Calculated properties

| crystal | symmetry | case | experiment | method | remark | result |
|---|---|---|---|---|---|---|
| In4AsP3 | P-43m | O on P's site | - | r²SCAN+rVV10 with HSE06 band edges | - | donor level (0/+) above E$_{v}$ 0.97 eV; donor level (0/+) below E$_{c}$ 0.17 eV; acceptor level (-/0) above E$_{v}$ 1.06 eV; acceptor level (-/0) below E$_{c}$ 0.08 eV |
| CaSc2O4 | Fd-3m | interstitial Sc | - | DD-RSH-CAM | - | triple donor level (2+/3+) above E$_{v}$ 5.81 eV; triple donor level (2+/3+) below E$_{c}$ 1.57 eV |
| α-quartz GeO2 | P3121 | S on O's site | - | HSE06 hybrid DFT | - | donor level (0/+) above E$_{v}$ 1.55 eV; donor level (0/+) below E$_{c}$ 3.91 eV |
| CuAu-ordered GaAlN2 | P-4m2 | N on Ga's site | - | DD-RSH-CAM | - | double acceptor level (2-/-) above E$_{v}$ 4.44 eV; double acceptor level (2-/-) below E$_{c}$ 0.35 eV |
| Ag2BeGeS4 | I-4 | Sb on Ge's site | - | r²SCAN with HSE06 band edges | - | donor level (0/+) above E$_{v}$ 1.36 eV; donor level (0/+) below E$_{c}$ 1.29 eV; acceptor level (-/0) above E$_{v}$ 1.64 eV; acceptor level (-/0) below E$_{c}$ 1.02 eV |
| half-Heusler GaPtTa | - | H$_{i}$ center | - | r²SCAN with HSE06 band edges | - | transition level (-/+) above E$_{v}$ 1.18 eV; transition level (-/+) below E$_{c}$ 0.45 eV |
| ordered ZnSe$_{0.8}$S$_{0.2}$ | R3m | V$_{Zn}$ center, site at 0 0 0.2, multiplicity 3, Wyckoff letter a | - | r²SCAN with HSE06 band edges | further charges may be stable | double acceptor level (2-/-) above E$_{v}$ 1.10 eV; double acceptor level (2-/-) below E$_{c}$ 1.35 eV |
| monoclinic Ga$_{2}$O$_{3}$ | - | (Cl$_{O}$–Be$_{Ga}$) defect complex | - | HSE06 hybrid DFT | - | double donor level (+/2+) above E$_{v}$ 0.34 eV; double donor level (+/2+) below E$_{c}$ 3.84 eV; donor level (0/+) above E$_{v}$ 0.56 eV; donor level (0/+) below E$_{c}$ 3.63 eV |
| zinc indium selenide Zn$_{3}$In$_{2}$Se$_{6}$ | R3 | V$_{Se}$ center, site at 0 0 0.3, multiplicity 3, Wyckoff letter a | - | r²SCAN+rVV10 with HSE06 band edges | further charges may be stable | transition level (0/2+) above E$_{v}$ 1.02 eV; transition level (0/2+) below E$_{c}$ 0.86 eV |
| CdAg$_{2}$GeTeSe$_{3}$ | Cm | Co$_{Ge}$ center | - | HSE06 hybrid DFT | - | acceptor level (-/0) above E$_{v}$ 0.23 eV; acceptor level (-/0) below E$_{c}$ 0.47 eV; double acceptor level (2-/-) above E$_{v}$ 0.57 eV; double acceptor level (2-/-) below E$_{c}$ 0.13 eV |
| Ag2InGaSe4 | I-4 | F on Se's site | - | r²SCAN+rVV10 with HSE06 band edges | - | transition level (-/+) above E$_{v}$ 0.88 eV; transition level (-/+) below E$_{c}$ 0.30 eV |
| ordered In$_{0.5}$Ga$_{1.5}$O$_{3}$ | Cm | N$_{O}$ center, site at 0.31 0 0.41, multiplicity 2, Wyckoff letter a | - | HSE06 hybrid DFT | The perfect crystal gains by a distortion that a defect or a carrier set off in another calculation, so it is probably unstable at 0 K, and these numbers are for the undistorted form | acceptor level (-/0) above E$_{v}$ 1.01 eV; acceptor level (-/0) below E$_{c}$ 2.34 eV |
| Ag2ZnSiSe4 | I-4 | N on Se's site | - | HSE06 hybrid DFT | - | acceptor level (-/0) above E$_{v}$ 0.09 eV; acceptor level (-/0) below E$_{c}$ 1.88 eV |
| normal spinel TiMg$_{2}$O$_{4}$ | - | N$_{O}$ center | - | HSE06 hybrid DFT | - | donor level (0/+) above E$_{v}$ 1.87 eV; donor level (0/+) below E$_{c}$ 4.43 eV; acceptor level (-/0) above E$_{v}$ 2.77 eV; acceptor level (-/0) below E$_{c}$ 3.53 eV |
| zinc blende InSb | F$\bar{4}$3m | Te$_{Sb}$ center | InSb (F-43m): defect level below the conduction band = 0.0006 eV (for Te, shallow donor) | r²SCAN+rVV10 with HSE06 band edges | further charges may be stable | donor level (0/+) above E$_{v}$ 0.36 eV; donor level (0/+) below E$_{c}$ 0.00 eV |
| monoclinic ZrO$_{2}$ | P2$_{1}$/c | (V$_{Zr}$–Ge$_{Zr}$) defect complex | - | r2SCAN meta-GGA | the host may rearrange around Ge_Zr–v_Zr(-2); Ge_Zr–v_Zr(-4) may not be converged | transition level (4-/2-) above E$_{v}$ 1.41 eV |
| monoclinic HfO$_{2}$ | - | (Ti$_{Hf}$–Al$_{Hf}$) defect complex | - | r2SCAN meta-GGA | - | acceptor level (-/0) above E$_{v}$ 0.23 eV; double acceptor level (2-/-) above E$_{v}$ 3.58 eV; triple acceptor level (3-/2-) above E$_{v}$ 4.54 eV |
| bismuth copper oxide BiCuO$_{2}$ | P2$_{1}$/m | Bi$_{i}$ center | - | r²SCAN+rVV10 with HSE06 band edges | further charges may be stable | transition level (+/3+) above E$_{v}$ 0.78 eV; transition level (+/3+) below E$_{c}$ 1.05 eV; transition level (-/+) above E$_{v}$ 1.48 eV; transition level (-/+) below E$_{c}$ 0.35 eV |
| ScSb3Te6 | R-3m | interstitial H | - | HSE06 hybrid DFT | - | transition level (-/+) above E$_{v}$ 0.74 eV; transition level (-/+) below E$_{c}$ 0.28 eV |
| magnesium telluride MgTe | F$\bar{4}$3m | Sb$_{Te}$ center | - | r²SCAN+rVV10 with HSE06 band edges | - | double donor level (+/2+) above E$_{v}$ 0.06 eV; double donor level (+/2+) below E$_{c}$ 3.28 eV; donor level (0/+) above E$_{v}$ 0.57 eV; donor level (0/+) below E$_{c}$ 2.76 eV; acceptor level (-/0) above E$_{v}$ 1.27 eV; acceptor level (-/0) below E$_{c}$ 2.06 eV |
| stannite Cu2CdSnSe4 | I-42m | Sb on Sn's site | - | r²SCAN with HSE06 band edges | - | donor level (0/+) above E$_{v}$ 0.57 eV; donor level (0/+) below E$_{c}$ 0.04 eV |
| Cu2CdGeSe4 | Pmn21 | In on Cd's site | - | r²SCAN with HSE06 band edges | - | donor level (0/+) above E$_{v}$ 0.93 eV; donor level (0/+) below E$_{c}$ 0.01 eV |
| sodium thulium indium selenide Na$_{3}$Tm$_{2}$InSe$_{6}$ | C2/m | V$_{Tm}$ center | - | HSE06 hybrid DFT | 4f levels left out | transition level (+/3+) above E$_{v}$ 0.42 eV; transition level (+/3+) below E$_{c}$ 1.78 eV |
| wurtzite BeO | P63mc | Cu on Be's site | - | HSE06 hybrid DFT | - | donor level (0/+) above E$_{v}$ 1.06 eV; donor level (0/+) below E$_{c}$ 8.52 eV; acceptor level (-/0) above E$_{v}$ 4.13 eV; acceptor level (-/0) below E$_{c}$ 5.45 eV; transition level (3-/-) above E$_{v}$ 9.35 eV; transition level (3-/-) below E$_{c}$ 0.23 eV |
| calcium gallium selenide CaGa$_{2}$Se$_{4}$ | Fddd | Ga$_{Se}$ center, 32h site at (0.0, 0.09, 0.25) | - | DD-RSH-CAM | further charges may be stable | triple donor level (2+/3+) above E$_{v}$ 0.81 eV; triple donor level (2+/3+) below E$_{c}$ 2.72 eV; double donor level (+/2+) above E$_{v}$ 1.50 eV; double donor level (+/2+) below E$_{c}$ 2.03 eV; transition level (-/+) above E$_{v}$ 2.14 eV; transition level (-/+) below E$_{c}$ 1.39 eV |
| ordered Ga$_{0.25}$Al$_{0.75}$As | P$\bar{4}$3m | Mg$_{Ga}$ center | - | DD-RSH-CAM | - | acceptor level (-/0) above E$_{v}$ 0.07 eV; acceptor level (-/0) below E$_{c}$ 2.04 eV |
| benitoite-type BaSi$_{4}$O$_{9}$ | - | Al$_{Si}$ center, Wyckoff position 2c at (1/3, 2/3, 0) | - | r²SCAN with HSE06 band edges | further charges may be stable | acceptor level (-/0) above E$_{v}$ 1.49 eV; acceptor level (-/0) below E$_{c}$ 4.70 eV |
| rock salt PbSe | Fm$\bar{3}$m | Pb$_{i}$ center | - | r²SCAN+rVV10 with HSE06 band edges | further charges may be stable | transition level (0/2+) above E$_{v}$ 0.69 eV; transition level (0/2+) below E$_{c}$ 0.03 eV |
| calcium gallium nitride Ca$_{6}$GaN$_{5}$ | P6$_{3}$/mcm | Ca$_{Ga}$ center | - | HSE06 hybrid DFT | - | transition level (-/2+) above E$_{v}$ 0.89 eV; transition level (-/2+) below E$_{c}$ 0.74 eV |
| tetradymite-type Bi$_{2}$Te$_{2}$Se | R$\bar{3}$m | V$_{Se}$ center | - | r²SCAN+rVV10 with HSE06 band edges | further charges may be stable | transition level (0/2+) above E$_{v}$ 0.61 eV; transition level (0/2+) below E$_{c}$ 0.10 eV |
| HgCd2Se3 | Cc | F on Se's site, site 4a at 0.37 0.42 0.12 | - | HSE06 hybrid DFT | - | donor level (0/+) above E$_{v}$ 0.94 eV; donor level (0/+) below E$_{c}$ 0.00 eV |
| alumotantite (TaAlO$_{4}$) | - | Ta$_{i}$ center | - | HSE06 hybrid DFT | further charges may be stable | transition level (3+/5+) above E$_{v}$ 3.72 eV; transition level (3+/5+) below E$_{c}$ 1.24 eV; transition level (+/3+) above E$_{v}$ 3.83 eV; transition level (+/3+) below E$_{c}$ 1.13 eV; donor level (0/+) above E$_{v}$ 4.01 eV; donor level (0/+) below E$_{c}$ 0.95 eV |